* Rh3NiAl6 in #156, (11-20) surface, 6.2 Å thick film: DFT (PBEsol) specific surface energy 1.76 J/m²
* Ba2MgSn6 in #164, (10-10) surface, 18.0 Å thick film: r2SCAN+rVV10+SOC (remark: doubtful: it includes the strain energy of another functional's geometry) specific surface energy 0.54 J/m²
* elemental tin in #225, (100) surface, Sn-terminated, with Sn beneath: r2SCAN meta-GGA specific surface energy 0.34 J/m²; vs experiment: Sn (I41/amd): mean surface energy = 0.673 J/m² (at melting point, in vacuum, zero creep)
* La5Sb3Br in #193, (10-11) surface, terminated by a half-occupied layer of Br, with La beneath: r2SCAN+rVV10 specific surface energy 0.98 J/m²